First-principles data

When In4Rh6NbTi (Cmmm, No. 65) is calculated with HSE, the volume of the unit cell (24 atoms) is 388.7 Å³.